DFT results

crystal  symmetry  functional  remark  result
HfZrNiCo  F$\bar{4}$3m  MACE-MPA-0 (machine-learned potential)  -  unit cell volume (Z = 4) 259.3 Å³
Cs$_{2}$ScAlTe$_{4}$  C2  r²SCAN+D3(BJ)  -  unit cell volume 672.9 Å³; number of formula units Z 2
MoB$_{2}$S$_{4}$  R3  r²SCAN+rVV10  -  unit cell volume (hexagonal axes) 2371 Å³; number of formula units Z 21
AgCd$_{2}$InSe$_{4}$  Pc  r²SCAN+rVV10  -  unit cell volume (16 atoms) 448.2 Å³
CsRbCdNiF6  F-43m  B1WC  not the ground state  unit cell volume 614.2 Å³; number of formula units Z 4; volume per atom 15.36 Å³
Fe2S3  Cc  r²SCAN  -  unit cell volume (Z = 4) 430.6 Å³
211 MAX phase V$_{2}$AlC  -  DFT-LDA  -  unit cell volume (8 atoms) 91.12 Å³; volume per atom 11.39 Å³
V3Rh2Pt3  Pm  MACE-MPA-0 (machine-learned potential)  -  unit cell volume (8 atoms) 114.2 Å³